DFT results

Calculations on hexagonal CCdFNaO₃ (space group #187) with HSE06@PBE yield a calculated smallest direct gap of 4.016 eV.
Calculations on tetragonal BaCuPS₄ (space group #82) (+4.5% biaxial strain in the (001) plane) with r2SCAN yield a calculated smallest direct gap of 2.422 eV.
With HSEsol, we obtain for monoclinic MgCdHgTe₃ (magnesium cadmium mercury telluride) (space group #8) a calculated smallest direct gap of 1.380 eV.
Calculations on tetragonal Br₅ClCs₂Pb (space group #107) with TASK yield a calculated smallest direct gap of 1.285 eV.